First-principles data

## MgSc3O (space group Pm-3m)
LDA results
volume per atom: 16.9 Å³/atom

## SrPd3As2 (space group C2/m)
r2SCAN results
unscreened Drude plasma energy: 3.09 eV
lowest of the three principal unscreened plasma energies: 2.55 eV
lowest plasmon energy: 13.89 eV
plasmonic quality factor −ε1/ε2 at 633 nm: 0.28
total solar absorptance of an opaque surface: 43 %
daylight transmission at 10 nm thickness: 42 %

## Y2Ni9Al (space group Cmmm)
r2SCAN results
electronic density of states at the Fermi level N(EF): 0.70 per eV per atom

## CuMnGeS4 (space group Imma)
r2SCAN results
Cu RMS displacement per axis at 0 K: 0.049 angstrom
Mn RMS displacement per axis at 0 K: 0.043 angstrom
Ge RMS displacement per axis at 0 K: 0.043 angstrom
S RMS displacement per axis at 0 K: 0.051 angstrom

## rhombohedral Ga2O3 (01-12)/hexagonal GaN (11-20)
r²SCAN+rVV10 with HSE06 band edges results
Ev(film) - Ev(substrate): -1.66 eV
Ec(film) - Ec(substrate): -0.222 eV
experimental value: the interface of GaN with Ga2O3: valence band offset = 1 eV (GaN's edge is the higher, electron-beam evaporated Ga2O3, XPS), conduction band offset = 0.1 eV (Ga2O3's edge is the higher, polycrystalline Ga2O3, by oxidation, XPS Kraut method)

## Rb2VSe5 (space group C2)
HSE06 results
computed minimum direct band gap: 1.44 eV

## Rb3BiF6 (space group R3)
SCAN+rVV10 results
formation enthalpy: -2.82 eV/atom

## Sr2MnCmO6 (space group P21/c)
r²SCAN+U results
product of resistivity and electron mean free path along the least favourable axis: 31.7 ×10⁻¹⁶ Ω m²
degree of transport spin polarisation: 100 %